LDA run on AgKPb3 (space group I4mm, No. 107) finished: mass density = 8.56 g/cm3, total DOS at the Fermi energy = 0.40 per eV per atom
PET-OMat-S (machine-learned potential) run on AgNi (space group I41/amd, No. 141) finished: formation energy from the elements = 0.27 eV/atom